We ran r²SCAN on Ca2GaNbO6 (P21/c) and found that its per-atom electron population of the occupied O(2p) states is 5.1 and its DOS-weighted average of E − E_VBM over occupied O 2p states is -1.72 eV. When Sc3VFe5 (C2/c) (double counting: fixed, bands: pbesol, kelvin: 600) is calculated with PBEsol+DMFT at 600 K with a fixed double counting, the relative DMFT spectral weight of the magnetic ions at the poorer gap edge (taken as 0 for no gap or a gap set by a wide band) is 0.00 %. We ran r2SCAN+rVV10 on the Nb4AlC3 (0001)/MnSe (100) interface and found that its shortest interatomic distance across the interface is 2.73 Å and its dipole potential step across the interface is 1.18 eV. When Y3Cu2Ga4 (C2/m) is calculated with r²SCAN (remark: metallic, and in good metals electrons carry most of the heat), the bulk-to-shear modulus ratio is 1.49, the P-wave velocity V_P is 5.01 km s⁻¹, the transverse speed of sound is 2.98 km s⁻¹, the mean sound speed is 3.30 km s⁻¹, the Debye temperature T_D is 365 K and the minimal lattice thermal conductivity (k_min) is 0.84 W/(m K).